DFT results

We ran r2SCAN+D3(BJ) on Li2CdSiSe2Te2 (space group Fmm2) and found that its volume of the conventional unit cell is 845.4 Å³ and its number of atoms in the cell is 32.